| crystal | space group | case | theory | result |
|---|---|---|---|---|
| LaRu2Ga2B | P4/mmm, no. 123 | - | DFT (r2SCAN) | elastic shear modulus 101 GPa; elastic modulus 247 GPa; Poisson's ratio 0.22; ρ_calc 8.23 g/cm3; bulk modulus −V(∂P/∂V) 143 GPa; universal anisotropic index 0.30 |
| Ca5Ge2P6 | Pbam | - | DFT (r2SCAN) | conduction-band density-of-states effective mass 0.21 m₀; effective density of states at the conduction band edge at 300 K 2.4e+18 per cm³; energy separation to the next conduction band 0.45 eV; valence-band hole effective mass 0.53 m₀; hole density-of-states effective mass 2.2 m₀; VB effective density of states at 300 K 8e+19 per cm³ |
| CuSnIrS4 | Imma, no. 74 | - | DFT (r2SCAN) | shortest Cu–S bond length 2.30 Å; shortest Ir–S bond length 2.38 Å; shortest Sn–S bond length 2.54 Å |
| LaAgSbF | P4/nmm, no. 129 | - | r2SCAN shifted to the HSE06 gap | refractive index perpendicular to the c axis at 589 nm 4.18; refractive index nc at 589 nm 4.88 |
| AuRhSe4 | P2/m | - | hybrid DFT (HSE06) | calculated Eg 0.39 eV |
| 2H-chromium disulfide | - | - | r2SCAN+rVV10 | average Bader volume of Cr 8.8 Å³; average Bader volume of S 21.0 Å³ |
| Bi6SeO12 | R-3, no. 148 | interstitial oxygen, host decomposition products as atomic reservoirs | r2SCAN with HSE06 band edges | ΔEf(q = +1) with the Fermi energy at the VBM 0.73 eV; ΔEf(q = 0) with the Fermi energy at the VBM 1.39 eV; ΔEf(q = -1) with the Fermi energy at the VBM 2.52 eV; ΔEf(q = -2) with the Fermi energy at the VBM 4.50 eV |
| NbSi | P2_13, no. 198 | - | DFT (r2SCAN) | ε2^inter(3 eV) 14; ε2^inter(5 eV) 11 |
| CsSrI3 (cesium strontium iodide) | Cmcm, no. 63 | - | r2SCAN+rVV10 | formation enthalpy -1.91 eV atom⁻¹ |
| Ca3Y2ScSe6 | C2/m, no. 12 | - | DFT (r2SCAN) | formation enthalpy -2.11 eV atom⁻¹ |
| ZnO (zinc monoxide) | - | complex formed by a substitutional copper impurity at the zinc site and a substitutional aluminum impurity at the zinc site | hybrid DFT (HSE06) | complex binding energy ((Al(Zn)-Cu(Zn))⁺ from Al(Zn)⁺ + Cu(Zn)⁰, energy released on pairing) 0.10 eV; complex binding energy ((Al(Zn)-Cu(Zn))⁰ from Al(Zn)⁺ + Cu(Zn)⁰ + e⁻, energy released on pairing) 0.34 eV |
| Sc4Bi2N | I4/mmm, no. 139 | - | DFT (r2SCAN) | mean Bader effective charge QB of Sc 1.45 e; mean Bader effective charge QB of Bi -1.87 e; mean Bader effective charge QB of N -2.05 e |